Calculated properties

rhombohedral Hg6TiV2S6 [#148] (double counting: fixed, bands: r2scan, kelvin: 600) was studied in r²SCAN+DMFT at 600 K with a fixed double counting, where its magnetic ions' share of the states at the poorer edge of the gap by DMFT, taken as 0 if there is no gap or a wide band sets it equals 0.00 %.